First-principles data

## TaFe2 (P63/mmc)
SCAN results
magnetic moment per formula unit: 3.45 μB

## GeSeS (I41/acd)
r2SCAN+rVV10 results
magnetic moment per formula unit: 0.00 μB

## Fe2Co3Ir7 (Cmmm)
AM05 results
remark: another spin order may be lower
magnetic moment per formula unit: 8.23 μB

## La4TaN5 (I4)
r2SCAN results
magnetic moment per formula unit: 0.00 μB

## MgPtO3 (P6322)
HSE06 results
magnetic moment per formula unit: 0.00 μB

## Mg2Co3Ga (R-3m)
r2SCAN results
magnetic moment per formula unit: 4.19 μB

## Cu3Co4O7 (R3m)
HSE06 results
magnetic moment per formula unit: 0.00 μB

## MnIr8 (I4/mmm)
PBEsol+SOC results
magnetic moment per formula unit: 1.39 μB